Computed values

Task: estimate the MACE-MPA-0 (machine-learned potential) result for ZrGe3O8 (C222).
Answer: unit cell volume 284.8 Å³, number of atoms in the cell 24 and volume per atom 11.86 Å³

Task: estimate the EAM (force field) result for Fe4Co2PtNi (C2/m).
Answer: cell volume V 184.4 Å³ and number of formula units Z 2

Q: What does vdW-DF-C09 give for Ca3SiO (Pm-3m)?
A: The cell volume V is 101.3 Å³ and the number of atoms in the cell is 5.

Q: What does r2SCAN+rVV10 give for naphthalene (C10H8)?
A: The cell volume is 327.2 Å³ and the number of atoms in the cell is 36.

Task: estimate the r2SCAN result for NiCdS2 (Fd-3m).
Answer: unit-cell volume 1053 Å³, number of atoms in the cell 64 and volume per atom 16.46 Å³

Q: What does PET-OMat-S+D3(BJ) (machine-learned potential) give for Hg2ZnSeTe2 (Cm)?
A: The volume of the conventional unit cell is 368.8 Å³ and the number of formula units Z is 2.

Task: estimate the HSE06 result for Gd4La2O9 (C2/m).
Answer: cell volume (30 atoms) 458.1 Å³

Task: estimate the r2SCAN-L result for AgCu2C3N3S3 (Cm).
Answer: volume of the unit cell 451.0 Å³ and number of atoms in the cell 24

Task: estimate the r2SCAN result for Fe4Co2NiIr (P4mm).
Answer: unit cell volume 95.76 Å³ and number of formula units Z 1

Task: estimate the r2SCAN result for IrInSc2O8 (Cmmm).
Answer: cell volume (Z = 2) 289.4 Å³ and volume per atom 12.06 Å³

Task: estimate the MS-PBEl result for TaZrSi2 (P21/m).
Answer: unit cell volume 130.2 Å³, number of atoms in the cell 8 and volume per atom 16.28 Å³

Q: What does r2SCAN give for double perovskite WCoBa2O6?
A: The unit cell volume (40 atoms) is 532.0 Å³.

Q: What does MEAM (force field) give for palladium (Pd)?
A: The unit cell volume (4 atoms) is 58.82 Å³.

Task: estimate the LDA result for BaLiSH (P4/nmm).
Answer: volume of the conventional unit cell (Z = 2) 156.4 Å³

Task: estimate the HSE06 result for Mn2Ge3O8 (C2/m).
Answer: cell volume (Z = 2) 277.9 Å³

Task: estimate the r2SCAN result for Ru4VSi3 (Im-3m).
Answer: cell volume (16 atoms) 200.6 Å³